When C30H30N8O6 (P-1, triclinic) is calculated with r2SCAN+rVV10, the electron effective mass m* is 9.80 m0. When amorphous 50Ta2O5–16.4Ga2O3–27.6TiO2–6Nb2O5 (mol%) is calculated with r2SCAN+rVV10 (remark: a learned potential made the glass), the specific heat capacity in the harmonic approximation at 500 K is 0.420 J/(g K) and the specific heat capacity in the harmonic approximation at 600 K is 0.436 J/(g K).